With DFT-r2SCAN, we obtain for hexagonal Mg2Ir12P7 (P-6) a lightness (L*) of 74, a CIELAB a* of 2, a yellowness (b*) of -1 and a chroma C* of 3.
Calculations on tetragonal Y2MgAg2 (P4/mbm) with DFT-r2SCAN yield a lightness (L*) of 79, a CIELAB a* of 2, a yellowness (b*) of 1 and a chroma C* of 2.
Calculations on LaMg11Ni (C2/m) with DFT-r2SCAN yield a lightness (L*) of 88, a CIELAB a* of 1, a yellowness (b*) of 3 and a chroma C* of 3.
With DFT-r2SCAN, we obtain for YPd5Si (P4/mmm) a lightness (L*) of 80, a CIELAB a* of -3, a yellowness (b*) of 1 and a chroma C* of 3.
With DFT-r2SCAN, we obtain for monoclinic Mg2IrZn2 (C2/c) a lightness (L*) of 77, a CIELAB a* of 1, a yellowness (b*) of 2 and a chroma C* of 2.
With DFT-r2SCAN, we obtain for GdRhPt (Imma) a lightness (L*) of 82, a CIELAB a* of 0.00, a yellowness (b*) of 2 and a chroma C* of 2.
With DFT-r2SCAN, we obtain for tetragonal Ca2Ni4SnGe3 (P-4m2) a lightness (L*) of 78, a CIELAB a* of 1, a yellowness (b*) of 16 and a chroma C* of 16.
With DFT-r2SCAN, we obtain for V4WRu (Cmmm) a lightness (L*) of 83, a CIELAB a* of -3, a yellowness (b*) of 4 and a chroma C* of 5.
With DFT-r2SCAN, we obtain for monoclinic Zr2AlSi (P21/m) a lightness (L*) of 74, a CIELAB a* of 0.00, a yellowness (b*) of 1 and a chroma C* of 1.
Calculations on hexagonal SnNb3S6 (P63/mcm) with DFT-r2SCAN yield a lightness (L*) of 68, a CIELAB a* of 0.00, a yellowness (b*) of -1 and a chroma C* of 1.
With DFT-r2SCAN, we obtain for hexagonal Mg4Pt2InGe (P-6m2) a lightness (L*) of 79, a CIELAB a* of 3, a yellowness (b*) of 8 and a chroma C* of 9.
With DFT-r2SCAN, we obtain for orthorhombic BaCaNi3Ge2 (Pmma) a lightness (L*) of 76, a CIELAB a* of -2, a yellowness (b*) of 4 and a chroma C* of 4.